r2SCAN meta-GGA run on Cu5Al2Si in I4/mmm finished: σ_abs/V for a small spherical nanoparticle in water at λ = 400–700 nm = 17 μm²/μm³, σ_abs/V for a small spherical nanoparticle in water at λ = 700–1350 nm = 3.1 μm²/μm³